Simulation summary

Q: What does DFT-r2SCAN give for Zr4IrN2 (Cmcm, No. 63)?
A: The unscreened intraband plasma energy is 3.44 eV, the lowest principal unscreened plasma frequency is 2.05 eV, the lowest bulk plasmon energy is 15.36 eV, the localized surface plasmon resonance quality factor −ε1/ε2 at 633 nm is 0.13, the absorptance averaged over the solar spectrum in the opaque limit is 44 % and the visible transmittance T_vis at a film thickness of 10 nm is 32 %.

Q: What does DFT-HSE06 give for K3Sm2SbTe6 (C2/m, No. 12) (remark: 4f levels left out)?
A: The calculated minimum direct band gap is 2.50 eV, the calculated Eg^SOC is 2.23 eV and the calculated lowest direct bandgap including spin-orbit interaction is 2.32 eV.